Simulation summary

| Crystal | Symmetry | Method | Result |
|---|---|---|---|
| perovskite KMgH3(100)/cubic GaAs(100) interface, coincidence cell 2 | - | r²SCAN+rVV10 with HSE06 band edges | valence band step from GaAs to KMgH3 -1.27 eV; conduction band step from GaAs to KMgH3 1.04 eV |
| Te4O9 | R-3 | r²SCAN+rVV10 | bulk modulus 53 GPa |